When cesium hydrogen sulfide [#11] is calculated with PBEsol+D4, the volume of the unit cell (6 atoms) is 171.0 Å³ and the volume per atom is 28.51 Å³.

We ran PET-OMat-S (machine-learned potential) on BaCa2Pb intermetallic [#63] and found that its cell volume V is 660.6 Å³ and its number of formula units Z is 4.

We ran SevenNet-0 (machine-learned potential) on cesium potassium copper antimonide (Cs3K2CuSb2) [#12] and found that its unit cell volume is 633.5 Å³ and its number of atoms in the cell is 16.

When thallium zinc plutonium oxide (Tl2ZnPu3O12) [#2] is calculated with r²SCAN+U, the conventional cell volume (18 atoms) is 311.6 Å³.

We ran rev-vdW-DF2 on vanadium tungsten molybdenum selenide (VW2MoSe8) [#44] and found that its unit-cell volume is 487.8 Å³ and its number of formula units Z is 2.

We ran PBEsol on BrCl5Cs2Ge [#107] and found that its volume of the unit cell is 546.5 Å³ and its number of formula units Z is 2.

When calcium gold antimonide (CaAuSb) [#186] is calculated with PBE, the unit-cell volume is 151.7 Å³ and the number of atoms in the cell is 6.

We ran r2SCAN on cadmium mercury zinc selenide (CdHgZnSe3) [#8] and found that its unit cell volume is 322.1 Å³ and its number of formula units Z is 2.

When CaCo6O12 [C2/m] is calculated with r²SCAN+U, the unit cell volume (Z = 2) is 443.5 Å³.

When Laves phase Bi2Cs is calculated with PBEsol, the volume of the conventional unit cell is 891.8 Å³ and the number of formula units Z is 8.

When AlAg intermetallic [#123] is calculated with r2SCAN, the unit-cell volume (Z = 1) is 32.99 Å³ and the volume per atom is 16.50 Å³.

When Ca2SeTe [#187] is calculated with PBEsol, the unit cell volume (4 atoms) is 140.0 Å³ and the volume per atom is 35.00 Å³.